Task: estimate the HSE06 result for substitutional Cl on the N site in Si2ON2 (No. 36).
Answer: zero-phonon line for hole capture in charge state -1 4.18 eV and emission FWHM at room temperature for hole capture in charge state -1 0.79 eV

Task: estimate the r2SCAN with HSE06 band edges result for substitutional N on the O site in natrotantite (Na2Ta4O11) (18e Wyckoff site, (x, y, z) = (0.75, 0, 0.25)) (remark: further charges may be stable).
Answer: zero-phonon line for electron capture in charge state 0 3.00 eV, relaxation energy E_rel (electron capture, initial charge 0) 1.16 eV, average phonon energy ⟨ħω⟩ for electron trapping at a defect of charge 0 56 meV, Huang–Rhys factor S (lower bound, electron capture, q = 0) 20.6, classical NMP barrier (e⁻ capture, initial charge state 0) 0.74 eV and peak photon energy emitted if electron capture by the 0 charge state is radiative 1.84 eV

Task: estimate the r2SCAN with HSE06 band edges result for N on Sb's site in Zr2Pt2GaSb (I-42d).
Answer: zero-phonon line for hole capture in charge state -1 0.78 eV, relaxation energy for hole capture in charge state -1 0.08 eV, luminescence peak if a centre of charge -1 captures a hole radiatively 0.70 eV and emission FWHM at room temperature for hole capture in charge state -1 0.15 eV

Task: estimate the r2SCAN+rVV10 with HSE06 band edges result for a Si antisite on the S site in Ac3Si2S8I (No. 15) (8f site at (0.22, 0.43, 0.41)) (remark: further charges may be stable).
Answer: zero-phonon line for hole capture in charge state -1 2.15 eV, relaxation energy for hole capture in charge state -1 0.92 eV, avg. phonon energy (h⁺ capture at q = -1) 20 meV, ΔE_b (classical, nonradiative hole capture, q = -1) 0.41 eV, luminescence peak if a centre of charge -1 captures a hole radiatively 1.23 eV and emission FWHM at room temperature for hole capture in charge state -1 0.53 eV

Q: What does r2SCAN with HSE06 band edges give for substitutional Al on the Si site in low clinoenstatite MgSiO3 (4e Wyckoff site, (x, y, z) = (0.05, 0.16, 0.82))?
A: The zero-phonon line for electron capture in charge state 0 is 5.22 eV, the relaxation energy E_rel (electron capture, initial charge 0) is 1.13 eV, the average phonon energy ⟨ħω⟩ for electron trapping at a defect of charge 0 is 78 meV, the Huang–Rhys factor S (lower bound, electron capture, q = 0) is 14.5, the classical NMP barrier (e⁻ capture, initial charge state 0) is 3.68 eV and the peak photon energy emitted if electron capture by the 0 charge state is radiative is 4.08 eV.

Q: What does r2SCAN+rVV10 with HSE06 band edges give for the H interstitial in Au(SeO3)Cl (No. 2)?
A: The zero-phonon line for hole capture in charge state 0 is 1.90 eV, the relaxation energy for hole capture in charge state 0 is 0.48 eV, the avg. phonon energy (h⁺ capture at q = 0) is 65 meV, the luminescence peak if a centre of charge 0 captures a hole radiatively is 1.42 eV and the emission FWHM at room temperature for hole capture in charge state 0 is 0.45 eV.

Q: What does r2SCAN+rVV10 with HSE06 band edges give for substitutional Zr on the Sc site in ScSbTe3 (No. 62)?
A: The zero-phonon line for hole capture in charge state 0 is 0.95 eV, the relaxation energy for hole capture in charge state 0 is 0.13 eV, the luminescence peak if a centre of charge 0 captures a hole radiatively is 0.82 eV and the emission FWHM at room temperature for hole capture in charge state 0 is 0.19 eV.

Task: estimate the r2SCAN+rVV10 with HSE06 band edges result for a vacancy on the Ga sublattice in BaGaAlTe4 (No. 125) (remark: further charges may be stable).
Answer: zero-phonon line for electron capture in charge state +2 1.34 eV, relaxation energy E_rel (electron capture, initial charge +2) 0.45 eV, peak photon energy emitted if electron capture by the +2 charge state is radiative 0.89 eV and free-to-bound emission linewidth at room temperature (electron capture in charge state +2) 0.36 eV

Task: estimate the r2SCAN+rVV10 with HSE06 band edges result for a Te antisite on the Zn site in wurtzite ZnTe.
Answer: zero-phonon line for hole capture in charge state -1 1.45 eV, relaxation energy for hole capture in charge state -1 0.71 eV, avg. phonon energy (h⁺ capture at q = -1) 9 meV, lower bound on the electron–phonon coupling strength (Huang–Rhys S) for hole capture at defect charge -1 76.2, ΔE_b (classical, nonradiative hole capture, q = -1) 0.20 eV and luminescence peak if a centre of charge -1 captures a hole radiatively 0.75 eV

Q: What does r2SCAN+rVV10 with HSE06 band edges give for substitutional Cr on the Mg site in Ca2MgAs2 (No. 36)?
A: The zero-phonon line for hole capture in charge state -1 is 0.96 eV, the relaxation energy for hole capture in charge state -1 is 0.26 eV, the avg. phonon energy (h⁺ capture at q = -1) is 24 meV, the lower bound on the electron–phonon coupling strength (Huang–Rhys S) for hole capture at defect charge -1 is 10.8, the ΔE_b (classical, nonradiative hole capture, q = -1) is 0.47 eV and the luminescence peak if a centre of charge -1 captures a hole radiatively is 0.70 eV.

Q: What does r2SCAN with HSE06 band edges give for an Al antisite on the Y site in YAlTeO6 (No. 163) (remark: further charges may be stable)?
A: The zero-phonon line for electron capture in charge state +1 is 4.41 eV, the relaxation energy E_rel (electron capture, initial charge +1) is 1.34 eV, the average phonon energy ⟨ħω⟩ for electron trapping at a defect of charge +1 is 61 meV, the Huang–Rhys factor S (lower bound, electron capture, q = +1) is 21.8, the classical NMP barrier (e⁻ capture, initial charge state +1) is 1.75 eV and the peak photon energy emitted if electron capture by the +1 charge state is radiative is 3.07 eV.

Task: estimate the r2SCAN with HSE06 band edges result for a vacancy on the Ag sublattice in AgIn(SO4)2 (No. 12) (remark: further charges may be stable).
Answer: zero-phonon line for electron capture in charge state 0 2.99 eV, relaxation energy E_rel (electron capture, initial charge 0) 0.95 eV, average phonon energy ⟨ħω⟩ for electron trapping at a defect of charge 0 78 meV, classical NMP barrier (e⁻ capture, initial charge state 0) 1.10 eV, peak photon energy emitted if electron capture by the 0 charge state is radiative 2.05 eV and free-to-bound emission linewidth at room temperature (electron capture in charge state 0) 0.67 eV

Task: estimate the r2SCAN+rVV10 with HSE06 band edges result for substitutional F on the Se site in Cd4BeSe5 (No. 82) (at (x, y, z) = (0.09, 0.82, 0.78), Wyckoff 8g).
Answer: zero-phonon line for hole capture in charge state -1 1.11 eV, relaxation energy for hole capture in charge state -1 0.53 eV, avg. phonon energy (h⁺ capture at q = -1) 16 meV, lower bound on the electron–phonon coupling strength (Huang–Rhys S) for hole capture at defect charge -1 32.7, ΔE_b (classical, nonradiative hole capture, q = -1) 0.16 eV and luminescence peak if a centre of charge -1 captures a hole radiatively 0.58 eV

Q: What does r2SCAN with HSE06 band edges give for substitutional Bi on the Ti site in anatase TiO2 (No. 141)?
A: The zero-phonon line for hole capture in charge state -1 is 2.28 eV, the relaxation energy for hole capture in charge state -1 is 0.73 eV, the avg. phonon energy (h⁺ capture at q = -1) is 76 meV, the lower bound on the electron–phonon coupling strength (Huang–Rhys S) for hole capture at defect charge -1 is 9.6, the ΔE_b (classical, nonradiative hole capture, q = -1) is 0.83 eV and the luminescence peak if a centre of charge -1 captures a hole radiatively is 1.55 eV.

Q: What does r2SCAN with HSE06 band edges give for Zr on Sc's site in Sc2(CN2)3 (R-3c) (remark: further charges may be stable)?
A: The zero-phonon line for hole capture in charge state -1 is 3.57 eV, the relaxation energy for hole capture in charge state -1 is 1.37 eV, the avg. phonon energy (h⁺ capture at q = -1) is 79 meV, the ΔE_b (classical, nonradiative hole capture, q = -1) is 0.88 eV, the luminescence peak if a centre of charge -1 captures a hole radiatively is 2.20 eV and the emission FWHM at room temperature for hole capture in charge state -1 is 0.81 eV.

Q: What does HSE06 give for interstitial Te in Cd3ZnTe4 (No. 215)?
A: The zero-phonon line for electron capture in charge state +1 is 1.36 eV, the relaxation energy E_rel (electron capture, initial charge +1) is 0.18 eV, the average phonon energy ⟨ħω⟩ for electron trapping at a defect of charge +1 is 17 meV, the Huang–Rhys factor S (lower bound, electron capture, q = +1) is 10.5, the classical NMP barrier (e⁻ capture, initial charge state +1) is 1.91 eV and the peak photon energy emitted if electron capture by the +1 charge state is radiative is 1.18 eV.

Q: What does r2SCAN with HSE06 band edges give for K vacancy in KScO2 (R-3m) (remark: further charges may be stable)?
A: The zero-phonon line for electron capture in charge state 0 is 4.57 eV, the relaxation energy E_rel (electron capture, initial charge 0) is 1.08 eV, the average phonon energy ⟨ħω⟩ for electron trapping at a defect of charge 0 is 57 meV, the Huang–Rhys factor S (lower bound, electron capture, q = 0) is 18.9, the classical NMP barrier (e⁻ capture, initial charge state 0) is 2.80 eV and the peak photon energy emitted if electron capture by the 0 charge state is radiative is 3.48 eV.

Q: What does r2SCAN with HSE06 band edges give for substitutional O on the Sb site in MgTa2Ir3Sb3 (No. 9) (position 4a, x/a = 0.27, y/b = 0.42, z/c = 0.75) (remark: further charges may be stable)?
A: The zero-phonon line for hole capture in charge state -2 is 0.95 eV, the relaxation energy for hole capture in charge state -2 is 0.08 eV, the luminescence peak if a centre of charge -2 captures a hole radiatively is 0.87 eV and the emission FWHM at room temperature for hole capture in charge state -2 is 0.15 eV.

Task: estimate the r2SCAN with HSE06 band edges result for a vacancy on the F sublattice in Ba2BN2F (No. 62).
Answer: zero-phonon line for hole capture in charge state 0 2.25 eV, relaxation energy for hole capture in charge state 0 0.73 eV, avg. phonon energy (h⁺ capture at q = 0) 35 meV, lower bound on the electron–phonon coupling strength (Huang–Rhys S) for hole capture at defect charge 0 20.6, ΔE_b (classical, nonradiative hole capture, q = 0) 0.79 eV and luminescence peak if a centre of charge 0 captures a hole radiatively 1.52 eV

Q: What does r2SCAN with HSE06 band edges give for Nb on Ti's site in TiGe2O6 (C2/c) (remark: further charges may be stable)?
A: The zero-phonon line for hole capture in charge state 0 is 4.30 eV, the relaxation energy for hole capture in charge state 0 is 0.84 eV, the avg. phonon energy (h⁺ capture at q = 0) is 81 meV, the lower bound on the electron–phonon coupling strength (Huang–Rhys S) for hole capture at defect charge 0 is 10.5, the ΔE_b (classical, nonradiative hole capture, q = 0) is 3.54 eV and the luminescence peak if a centre of charge 0 captures a hole radiatively is 3.46 eV.

Task: estimate the r2SCAN with HSE06 band edges result for Ag vacancy in orthorhombic Ag2SO4 (Fddd) (remark: further charges may be stable).
Answer: zero-phonon line for electron capture in charge state 0 1.89 eV, relaxation energy E_rel (electron capture, initial charge 0) 1.06 eV, average phonon energy ⟨ħω⟩ for electron trapping at a defect of charge 0 63 meV, classical NMP barrier (e⁻ capture, initial charge state 0) 0.16 eV, peak photon energy emitted if electron capture by the 0 charge state is radiative 0.82 eV and free-to-bound emission linewidth at room temperature (electron capture in charge state 0) 0.67 eV

Q: What does r2SCAN with HSE06 band edges give for a vacancy on the O sublattice in CsTa3O6(SeO3)2 (No. 164) (6i Wyckoff site with reduced coordinates (0.49, 0.51, 0.82)) (remark: further charges may be stable)?
A: The zero-phonon line for hole capture in charge state 0 is 2.49 eV, the relaxation energy for hole capture in charge state 0 is 1.21 eV, the avg. phonon energy (h⁺ capture at q = 0) is 65 meV, the lower bound on the electron–phonon coupling strength (Huang–Rhys S) for hole capture at defect charge 0 is 18.6, the ΔE_b (classical, nonradiative hole capture, q = 0) is 0.34 eV and the luminescence peak if a centre of charge 0 captures a hole radiatively is 1.28 eV.

Q: What does r2SCAN with HSE06 band edges give for substitutional Al on the Si site in reidite (ZrSiO4)?
A: The zero-phonon line for electron capture in charge state 0 is 4.97 eV, the average phonon energy ⟨ħω⟩ for electron trapping at a defect of charge 0 is 64 meV, the Huang–Rhys factor S (lower bound, electron capture, q = 0) is 16.7, the classical NMP barrier (e⁻ capture, initial charge state 0) is 3.55 eV and the peak photon energy emitted if electron capture by the 0 charge state is radiative is 3.90 eV.

Q: What does r2SCAN with HSE06 band edges give for Si vacancy in Ge7Si9 (Pm) (site 1a at 0.13 0 0.12)?
A: The zero-phonon line for hole capture in charge state -2 is 0.78 eV, the relaxation energy for hole capture in charge state -2 is 0.14 eV, the avg. phonon energy (h⁺ capture at q = -2) is 20 meV, the lower bound on the electron–phonon coupling strength (Huang–Rhys S) for hole capture at defect charge -2 is 6.9, the ΔE_b (classical, nonradiative hole capture, q = -2) is 0.75 eV and the luminescence peak if a centre of charge -2 captures a hole radiatively is 0.65 eV.

Q: What does r2SCAN+rVV10 with HSE06 band edges give for substitutional N on the S site in GaS (No. 187) (crystallographic position 2i, (x, y, z) = (2/3, 1/3, 0.15))?
A: The zero-phonon line for electron capture in charge state 0 is 1.82 eV, the relaxation energy E_rel (electron capture, initial charge 0) is 0.24 eV, the average phonon energy ⟨ħω⟩ for electron trapping at a defect of charge 0 is 33 meV, the Huang–Rhys factor S (lower bound, electron capture, q = 0) is 7.3, the classical NMP barrier (e⁻ capture, initial charge state 0) is 2.60 eV and the peak photon energy emitted if electron capture by the 0 charge state is radiative is 1.58 eV.

Task: estimate the HSE06 result for substitutional vanadium on the Si site in 4H-SiC (No. 186) (position 2a, x/a = 0, y/b = 0, z/c = 0).
Answer: zero-phonon line for hole capture in charge state -1 1.93 eV and luminescence peak if a centre of charge -1 captures a hole radiatively 1.63 eV

Task: estimate the r2SCAN+rVV10 with HSE06 band edges result for a Se antisite on the Al site in Al4SnSe7 (No. 7) (position 2a, x/a = 0, y/b = 0.06, z/c = 0).
Answer: zero-phonon line for electron capture in charge state 0 1.77 eV, relaxation energy E_rel (electron capture, initial charge 0) 0.44 eV, average phonon energy ⟨ħω⟩ for electron trapping at a defect of charge 0 34 meV, classical NMP barrier (e⁻ capture, initial charge state 0) 1.02 eV, peak photon energy emitted if electron capture by the 0 charge state is radiative 1.33 eV and free-to-bound emission linewidth at room temperature (electron capture in charge state 0) 0.38 eV

Task: estimate the r2SCAN with HSE06 band edges result for a vacancy on the O sublattice in majindeite (Mg2Mo3O8) (6c site (0.49, 0.51, 0.58)).
Answer: zero-phonon line for electron capture in charge state +2 1.60 eV, relaxation energy E_rel (electron capture, initial charge +2) 0.64 eV, average phonon energy ⟨ħω⟩ for electron trapping at a defect of charge +2 44 meV, Huang–Rhys factor S (lower bound, electron capture, q = +2) 14.4, classical NMP barrier (e⁻ capture, initial charge state +2) 0.36 eV and peak photon energy emitted if electron capture by the +2 charge state is radiative 0.96 eV

Q: What does r2SCAN+rVV10 with HSE06 band edges give for substitutional vanadium on the Zn site in Cu2ZnGeTe3S (No. 8)?
A: The zero-phonon line for hole capture in charge state 0 is 0.27 eV, the relaxation energy for hole capture in charge state 0 is 0.12 eV, the avg. phonon energy (h⁺ capture at q = 0) is 21 meV, the lower bound on the electron–phonon coupling strength (Huang–Rhys S) for hole capture at defect charge 0 is 5.5 and the ΔE_b (classical, nonradiative hole capture, q = 0) is 0.05 eV.

Q: What does r2SCAN with HSE06 band edges give for the H interstitial in MgSi2B12 (No. 62)?
A: The zero-phonon line for hole capture in charge state -1 is 1.64 eV, the relaxation energy for hole capture in charge state -1 is 0.19 eV, the avg. phonon energy (h⁺ capture at q = -1) is 117 meV, the lower bound on the electron–phonon coupling strength (Huang–Rhys S) for hole capture at defect charge -1 is 1.7, the ΔE_b (classical, nonradiative hole capture, q = -1) is 2.70 eV and the luminescence peak if a centre of charge -1 captures a hole radiatively is 1.45 eV.

Task: estimate the r2SCAN with HSE06 band edges result for substitutional vanadium on the Cu site in CuGaTeS (No. 9).
Answer: zero-phonon line for hole capture in charge state 0 1.37 eV, relaxation energy for hole capture in charge state 0 0.12 eV, luminescence peak if a centre of charge 0 captures a hole radiatively 1.25 eV and emission FWHM at room temperature for hole capture in charge state 0 0.18 eV

Task: estimate the r2SCAN with HSE06 band edges result for substitutional Sb on the Ge site in olivine-type Mg2GeS4.
Answer: zero-phonon line for hole capture in charge state 0 2.05 eV, relaxation energy for hole capture in charge state 0 0.70 eV, avg. phonon energy (h⁺ capture at q = 0) 32 meV, lower bound on the electron–phonon coupling strength (Huang–Rhys S) for hole capture at defect charge 0 21.8, ΔE_b (classical, nonradiative hole capture, q = 0) 0.65 eV and luminescence peak if a centre of charge 0 captures a hole radiatively 1.35 eV